InN
functional: r2SCAN+rVV10
unit cell volume: 62.09 Å³
number of formula units Z: 2

TaMoRuRh5 (Pmm2)
functional: PBEsol
volume of the conventional unit cell: 112.9 Å³
number of formula units Z: 1
volume per atom: 14.11 Å³

LiHF2 (R-3m)
functional: r2SCAN+D3(BJ)
volume of the conventional unit cell (hexagonal axes): 99.74 Å³
number of formula units Z: 3

orthorhombic Sn2Cu2Ni3Co (Fmmm)
functional: r2SCAN+SOC
conventional cell volume (Z = 4): 411.7 Å³
volume per atom: 12.87 Å³

orthorhombic SnGe (Pmma)
functional: GFN1-xTB (tight binding)
cell volume V (4 atoms): 113.2 Å³
volume per atom: 28.30 Å³

tetragonal AlCuGeSe4 (I-4)
functional: r2SCAN
unit-cell volume (14 atoms): 327.9 Å³

rhombohedral SiSbSe3 (R-3)
functional: SevenNet-0+D3(BJ) (machine-learned potential)
unit cell volume (hexagonal axes, Z = 6): 752.7 Å³
volume per atom: 25.09 Å³

MgRuPd2 (P4/mmm)
functional: PET-OMat-S (machine-learned potential)
unit cell volume: 61.05 Å³
number of atoms in the cell: 4